PBEsol run on TiNb2WN4 (#25) finished: unit-cell volume (Z = 1) = 79.93 Å³
r²SCAN+rVV10 run on Li2PbSnBi4Sb2 (#160) finished: unit-cell volume (hexagonal axes, 30 atoms) = 914.7 Å³
r2SCAN run on AuIrO4 (#15) finished: unit-cell volume (Z = 8) = 560.2 Å³
PBE run on Rb2PtF6 (rubidium hexafluoroplatinate(IV)) (#164) finished: unit-cell volume = 160.3 Å³, number of atoms in the cell = 9, volume per atom = 17.81 Å³
r2SCAN run on MgInP (#156) finished: unit-cell volume (3 atoms) = 67.54 Å³
LAK run on Sr2LuFeO6 (#225) (remark: not the ground state) finished: unit-cell volume (Z = 4) = 521.1 Å³
r2SCAN run on V3SnC (Pm-3m) finished: unit-cell volume = 68.65 Å³, number of atoms in the cell = 5
PBEsol+U run on Ti2Os3P2 (#160) finished: unit-cell volume (hexagonal axes) = 301.0 Å³, number of formula units Z = 3, volume per atom = 14.33 Å³
r2SCAN run on Fe2Ga5 (#127) finished: unit-cell volume (Z = 2) = 203.1 Å³
r²SCAN+U run on zircon-type holmium chromate finished: unit-cell volume = 310.8 Å³, number of formula units Z = 4
HSE03 run on CdHgS2 (#26) finished: unit-cell volume = 206.5 Å³, number of formula units Z = 2
PET-OMat-S (machine-learned potential) run on Ag2ZnSiTe4 (I-4) finished: unit-cell volume (16 atoms) = 491.6 Å³